monoclinic LaBi3Te6 (P2_1/m), H_i defect, under the most favorable growth conditions for the defect by r2SCAN+rVV10 with HSE06 band edges -> formation energy with Fermi level in mid gap 1.65 eV